Calculated properties

* La2Rh2O7(110) (space group Fd-3m, No. 227): r2SCAN surface energy σ 1.22 J/m²
* BaNbO3(100) [Pm-3m] contact on ScF3(100) [Pm-3m]: r²SCAN+rVV10 with HSE06 band edges (remark: this method failed a lab check: a barrier's change between two metals on one substrate) φ_Bn 0.936 eV, φ_Bp 7.86 eV
* K3NpSi2O8 (space group C2/m, No. 12): r2SCAN effective mass of electrons 22.00 m0
* Li2Sm2Ge3 (space group Cmcm, No. 63): r2SCAN ħω_p,a 2.4 eV, ħω_p,b 1.4 eV, c-axis plasma frequency 2.2 eV
* BaCuScTe3 (space group Cmcm, No. 63): r²SCAN+rVV10 B/G 1.76, longitudinal acoustic velocity 3.64 km s⁻¹, sound velocity v_T (shear mode) 2.07 km s⁻¹, Debye velocity 2.30 km s⁻¹, Θ_D 223 K, minimum phonon thermal conductivity 0.46 W/mK
* Tl3Sc2USe6 (space group C2/m, No. 12): r²SCAN+rVV10 separation of the two highest valence bands in the VBM spin channel 0.00 eV
* β-MnTe2O5: r²SCAN+U u_rms(Mn) along a at 298 K 0.100 angstrom, u_rms(Mn) along b at 298 K 0.094 angstrom, rms displacement of Mn along c at 298 K 0.090 angstrom, u_rms(Te) along a at 298 K 0.085 angstrom, u_rms(Te) along b at 298 K 0.088 angstrom, rms displacement of Te along c at 298 K 0.100 angstrom
* SrMnRuGe2 (space group I-4m2, No. 119): r2SCAN small-sphere absorption in water over the 400–700 nm range 15 μm²/μm³, small-sphere absorption in water over the 700–1350 nm range 6.1 μm²/μm³